Calculated properties

## Hg3Cd5Se6Te2 (R3m), +1.5% uniaxial strain along [1-100]
DFT (r2SCAN) results
remark: doubtful: the k-mesh, or the interpolation on it, may be too coarse
minimum first-shell coordination distance d_min of Te: 2.788 Å